Calculated properties

With GGA-PBE, we obtain for orthorhombic Mo9P (molybdenum phosphide) in Cmcm, orthorhombic a unit-cell volume (40 atoms) of 618.0 Å³. Calculations on rhombohedral SrMnO3 (strontium manganese oxide) in R-3c, rhombohedral with HSE (remark: not the ground state) yield a unit-cell volume (hexagonal axes) of 326.0 Å³, a number of formula units Z of 6 and a volume per atom of 10.87 Å³.